manganous ferrite (MnFe2O4) (space group #156) by r2SCAN+U+rVV10 → unit cell volume 161.0 Å³, number of atoms in the cell 14, volume per atom 11.50 Å³
phosphoryl nitride (PON) (space group #1) by r2SCAN+rVV10 → unit cell volume 179.4 Å³, number of atoms in the cell 12
Pb1 Se1 Sn1 Te1 (space group #123) by PBE → unit cell volume 127.5 Å³, number of atoms in the cell 4, volume per atom 31.86 Å³
titanium tantalum aluminum carbide TiTaAlC (space group #186) by MACE-MPA-0 (machine-learned potential) → unit cell volume 112.6 Å³, number of formula units Z 2
Ba-Mg-Au compound BaMgAu (space group #129) by WC (remark: doubtful: it relaxed to a cell whose proportions differ from the given one's by over 8%) → unit cell volume (Z = 2) 168.8 Å³
Ti2Ir3Ga (space group P4/mmm) by PBEsol → unit cell volume (Z = 1) 86.50 Å³
lanthanum cobalt carbide LaCoC2 (space group #9) by r2SCAN+rVV10 → unit cell volume 214.1 Å³, number of atoms in the cell 16
Ag2GaBO4 (space group P-1) by r2SCAN → unit cell volume 179.4 Å³, number of formula units Z 2
lithium aluminum disulfide (LiAlS2) (space group #26) by HSEsol → unit cell volume (Z = 2) 154.6 Å³
MgPb3V2O9 (space group Cm) by PBE+U → unit cell volume 465.3 Å³, number of formula units Z 2
Y-Zn-Al compound Y2Zn3Al (space group #8) by r2SCAN → unit cell volume 240.5 Å³, number of atoms in the cell 12
BaRu4Sb12 (space group Im-3) by r2SCAN → unit cell volume (Z = 2) 824.8 Å³